Simulation summary

With r2SCAN+rVV10, we obtain for BiCuTiO4 (space group P21) a cell volume V (14 atoms) of 181.7 Å³. With PBEsol, we obtain for MnP-type platinum monosilicide a unit cell volume (Z = 4) of 119.1 Å³ and a volume per atom of 14.89 Å³.